r²SCAN predicts that ordered Mg0.25Zn0.75Se in P-43m, no. 215 has a most intense Raman peak of 78 cm-1, a strongest Raman peak area as % of total spectral area of 73, a Raman efficiency of the strongest peak of 53 ×10⁻⁹ per cm per sr, a total Raman efficiency S_tot of 72 ×10⁻⁹ per cm per sr and an isotropic average of the electronic dielectric tensor of 5.78.

r²SCAN gives ordered MgSe0.5S0.5 in R-3m, no. 166 a most intense Raman peak of 350 cm-1, a strongest Raman peak area as % of total spectral area of 93, a Raman efficiency of the strongest peak of 28 ×10⁻⁹ per cm per sr, a total Raman efficiency S_tot of 30 ×10⁻⁹ per cm per sr and an isotropic average of the electronic dielectric tensor of 5.33.

r²SCAN predicts that scandium oxysulfide in P63/mmc, no. 194 has a most intense Raman peak of 480 cm-1, a strongest Raman peak area as % of total spectral area of 31, a Raman efficiency of the strongest peak of 250 ×10⁻⁹ per cm per sr, a total Raman efficiency S_tot of 830 ×10⁻⁹ per cm per sr and an isotropic average of the electronic dielectric tensor of 5.81.

r²SCAN predicts that hexagonal holmium hydroxide has a most intense Raman peak of 3786 cm-1, a strongest Raman peak area as % of total spectral area of 45, a Raman efficiency of the strongest peak of 160 ×10⁻⁹ per cm per sr, a total Raman efficiency S_tot of 370 ×10⁻⁹ per cm per sr and an isotropic average of the electronic dielectric tensor of 3.15.

r2SCAN+rVV10 and r2SCAN predicts that Y2Se3 in Fddd has a most intense Raman peak of 159 cm-1, a strongest Raman peak area as % of total spectral area of 27, a Raman efficiency of the strongest peak of 420 ×10⁻⁹ per cm per sr, a total Raman efficiency S_tot of 1500 ×10⁻⁹ per cm per sr and an isotropic average of the electronic dielectric tensor of 6.32.

r²SCAN gives Ca11Al14O32 in C2, no. 5 a most intense Raman peak of 521 cm-1, a strongest Raman peak area as % of total spectral area of 10, a Raman efficiency of the strongest peak of 6.3 ×10⁻⁹ per cm per sr, a total Raman efficiency S_tot of 63 ×10⁻⁹ per cm per sr and an isotropic average of the electronic dielectric tensor of 2.55.

r²SCAN predicts that wurtzite magnesium sulfide in P63mc, no. 186 has a most intense Raman peak of 322 cm-1, a strongest Raman peak area as % of total spectral area of 50, a Raman efficiency of the strongest peak of 16 ×10⁻⁹ per cm per sr, a total Raman efficiency S_tot of 32 ×10⁻⁹ per cm per sr and an isotropic average of the electronic dielectric tensor of 3.76. Experiment gives MgS (rock-salt, Fm-3m) an electronic permittivity of 5.11.